formula	space group	theory	result
HfPtIn	P-62m	r2SCAN	nearest neighbours (Pt–In) 2.69 Å; nearest neighbours (Hf–Pt) 2.91 Å
Tl3Y3PaS8	R-3m	r2SCAN+rVV10	nearest neighbours (Pa–S) 2.74 Å; nearest neighbours (Y–S) 2.74 Å; nearest neighbours (Tl–S) 3.22 Å
Rb2PdC2	P-3m1	r2SCAN	nearest neighbours (C–C) 1.26 Å; nearest neighbours (Pd–C) 2.00 Å; nearest neighbours (Rb–C) 3.15 Å
Ca3Ag2Ga9	Immm	r2SCAN	nearest neighbours (Ga–Ga) 2.54 Å; nearest neighbours (Ag–Ga) 2.69 Å; nearest neighbours (Ca–Ga) 3.11 Å
Sr2MgZn3Al4	P-4m2	r2SCAN	nearest neighbours (Zn–Al) 2.57 Å; nearest neighbours (Mg–Al) 2.72 Å; nearest neighbours (Sr–Zn) 3.34 Å
V2W6Al	C2/m	r2SCAN	nearest neighbours (V–W) 2.63 Å; nearest neighbours (W–W) 2.65 Å; nearest neighbours (W–Al) 2.72 Å
CaNiCu	Cm	r2SCAN	nearest neighbours (Ni–Ni) 2.39 Å; nearest neighbours (Ni–Cu) 2.44 Å; nearest neighbours (Ca–Cu) 2.68 Å; nearest neighbours (Ca–Ni) 2.69 Å
V3PN	Cmcm	r2SCAN	nearest neighbours (V–N) 1.94 Å; nearest neighbours (V–P) 2.34 Å
BaPdAuGaSn	P4/nmm	r2SCAN	nearest neighbours (Au–Ga) 2.66 Å; nearest neighbours (Pd–Sn) 2.67 Å; nearest neighbours (Ba–Ga) 3.53 Å
VO2F	P1	r2SCAN	nearest neighbours (V–O) 1.61 Å; nearest neighbours (V–F) 1.83 Å
Y5O4F7	Aea2	r2SCAN	nearest neighbours (Y–O) 2.16 Å; nearest neighbours (Y–F) 2.23 Å
MgNi4Sn5	C2/m	r2SCAN	nearest neighbours (Ni–Sn) 2.58 Å; nearest neighbours (Mg–Ni) 2.68 Å
pyrite-type OsTe2	-	r2SCAN	nearest neighbours (Os–Te) 2.67 Å
CoNi4Zn	P4/mmm	r2SCAN	nearest neighbours (Co–Ni) 2.46 Å; nearest neighbours (Ni–Ni) 2.46 Å; nearest neighbours (Zn–Zn) 2.50 Å
Nb4Al3	P6/mmm	r2SCAN	nearest neighbours (Nb–Nb) 2.38 Å; nearest neighbours (Al–Al) 2.59 Å; nearest neighbours (Nb–Al) 2.91 Å
CaPtSn2	Cmcm	r2SCAN	nearest neighbours (Pt–Sn) 2.77 Å; nearest neighbours (Ca–Pt) 3.06 Å
Ca3Mg2Au4	C2/m	r2SCAN	nearest neighbours (Mg–Au) 2.69 Å; nearest neighbours (Ca–Au) 3.01 Å
Sc8P3Te4S	R-3m	r2SCAN	nearest neighbours (Sc–P) 2.61 Å; nearest neighbours (Sc–S) 2.65 Å; nearest neighbours (Sc–Te) 2.96 Å
TiRh5	Cmmm	r2SCAN	nearest neighbours (Rh–Rh) 2.68 Å; nearest neighbours (Ti–Rh) 2.68 Å
La2Ir4ZnSb3	P-4m2	r2SCAN	nearest neighbours (Ir–Sb) 2.56 Å; nearest neighbours (Ir–Zn) 2.60 Å; nearest neighbours (La–Ir) 3.32 Å
RbCaBr2Cl	P4/mbm	r2SCAN+rVV10	nearest neighbours (Ca–Cl) 2.69 Å; nearest neighbours (Ca–Br) 2.85 Å; nearest neighbours (Rb–Br) 3.46 Å
ordered Zr0.5Ti1.5Rh3	P21/m	r2SCAN	nearest neighbours (Ti–Rh) 2.47 Å; nearest neighbours (Zr–Rh) 2.72 Å
Mg2ZrNi9	R-3m	r2SCAN	nearest neighbours (Ni–Ni) 2.35 Å; nearest neighbours (Zr–Ni) 2.73 Å; nearest neighbours (Mg–Ni) 2.75 Å
La4N2Te3	C2/c	r2SCAN+rVV10	nearest neighbours (La–N) 2.36 Å; nearest neighbours (La–Te) 3.22 Å